Simulation summary

Q: What does r2SCAN give for hexagonal Y3Mg3Zn2Ga (P-62m)?
A: The plasma frequency is 3.01 eV, the rms Fermi velocity is 3.60 ×10⁵ m/s, the resistivity times mean free path is 20.2 ×10⁻¹⁶ Ω m², the lowest plasma frequency is 2.55 eV, the highest plasma frequency is 3.77 eV and the resistivity times mean free path along best axis is 12.5 ×10⁻¹⁶ Ω m².